Task: estimate the r²SCAN result for kesterite Cu2ZnGeS4 (space group I-4) (remark: signs depend on the cell's orientation).
Answer: second-harmonic generation coefficient d14 -36.4 pm/V and second-harmonic generation coefficient d31 -24.2 pm/V

Task: estimate the r²SCAN result for hexagonal ordered W0.5Mo0.5S2 (space group P-6m2, no. 187) (remark: signs depend on the cell's orientation).
Answer: second-harmonic generation coefficient d22 -10.1 pm/V

Q: What does r²SCAN give for hexagonal RbSr(CO3)F (space group P-6m2, no. 187) (remark: signs depend on the cell's orientation)?
A: The second-harmonic generation coefficient d22 is 2.00 pm/V.

Q: What does r²SCAN give for orthorhombic La2Bi2Ti3O12 (space group Fmm2, no. 42) (remark: signs depend on the cell's orientation)?
A: The second-harmonic generation coefficient d33 is -3.09 pm/V, the second-harmonic generation coefficient d31 is -2.54 pm/V and the second-harmonic generation coefficient d32 is 0.76 pm/V.

Task: estimate the r²SCAN result for tetragonal Ag2MgSiTe4 (space group I-42m, no. 121) (remark: signs depend on the cell's orientation).
Answer: second-harmonic generation coefficient d14 -79.6 pm/V

Q: What does r²SCAN give for langasite-type La3Ga5GeO14 (remark: signs depend on the cell's orientation)?
A: The second-harmonic generation coefficient d11 is -2.36 pm/V.

Q: What does r²SCAN give for tetragonal ordered Cd0.5Zn0.5SiP2 (space group I-4, no. 82) (remark: signs depend on the cell's orientation)?
A: The second-harmonic generation coefficient d14 is 66.8 pm/V and the second-harmonic generation coefficient d31 is -1.57 pm/V.

Q: What does r²SCAN give for triclinic BaGeB2Se6 (space group P1, no. 1) (remark: signs depend on the cell's orientation)?
A: The second-harmonic generation coefficient d22 is -50.5 pm/V, the second-harmonic generation coefficient d13 is 30.3 pm/V, the second-harmonic generation coefficient d11 is -24.5 pm/V, the second-harmonic generation coefficient d16 is 18.9 pm/V, the second-harmonic generation coefficient d12 is -10.0 pm/V and the second-harmonic generation coefficient d23 is 9.51 pm/V.

Q: What does r²SCAN give for GeSbF5 (space group P1) (remark: signs depend on the cell's orientation)?
A: The second-harmonic generation coefficient d31 is 1.10 pm/V, the second-harmonic generation coefficient d33 is 0.73 pm/V, the second-harmonic generation coefficient d16 is 0.69 pm/V, the second-harmonic generation coefficient d12 is -0.56 pm/V, the second-harmonic generation coefficient d32 is 0.47 pm/V and the second-harmonic generation coefficient d13 is 0.45 pm/V.

Task: estimate the r²SCAN result for tetragonal NbOCl3 (space group P-421m, no. 113) (remark: signs depend on the cell's orientation).
Answer: second-harmonic generation coefficient d14 0.26 pm/V

Q: What does r²SCAN give for triclinic KHC4O4Cl2 (space group P1, no. 1) (remark: signs depend on the cell's orientation)?
A: The second-harmonic generation coefficient d23 is -0.07 pm/V, the second-harmonic generation coefficient d12 is 0.03 pm/V, the second-harmonic generation coefficient d14 is 0.02 pm/V and the second-harmonic generation coefficient d16 is 0.02 pm/V.

Task: estimate the r²SCAN result for monoclinic SrCaLaSbO6 (space group Pc, no. 7) (remark: signs depend on the cell's orientation).
Answer: second-harmonic generation coefficient d32 1.98 pm/V, second-harmonic generation coefficient d31 -1.98 pm/V, second-harmonic generation coefficient d11 -1.33 pm/V, second-harmonic generation coefficient d13 0.89 pm/V, second-harmonic generation coefficient d12 0.75 pm/V and second-harmonic generation coefficient d33 0.26 pm/V

Task: estimate the r²SCAN result for orthorhombic AlPSe2S2 (space group P222, no. 16) (remark: signs depend on the cell's orientation).
Answer: second-harmonic generation coefficient d14 -2.02 pm/V

Task: estimate the r²SCAN result for hexagonal CsPb(CO3)F (space group P-6m2, no. 187) (remark: signs depend on the cell's orientation).
Answer: second-harmonic generation coefficient d22 8.06 pm/V